At the DFT (r2SCAN) level, a neutral O vacancy in Zn2SnO4 (P4122) (site 8d at 0.01 0.26 0.76, O-rich) shows an energy of formation with atoms fixed at their unrelaxed positions of 4.64 eV and a change in total magnetization of 0.0 μ_B.

According to hybrid DFT (HSE06), CuFe3Cr8S16 (P-4m2) has a calculated bandgap Eg for a single spin orientation of 1.91 eV.